Task: estimate the G₀W₀@r2SCAN result for zinc niobium selenide (ZnNb4Se8) (space group #216) (start: r²SCAN, carriers: electrons).
Answer: electron effective mass m* from single-shot GW along the axis of smallest mass 1.85 m_0, G₀W₀ conduction-band effective mass in the heavy-mass direction 1.85 m_0, assured conduction-band density of states effective mass in the G0W0 approximation 3.40 m_0, Nv*K* (electrons, G_0W_0) 2.5 and assured n-type complexity factor calculated with G0W0 2.5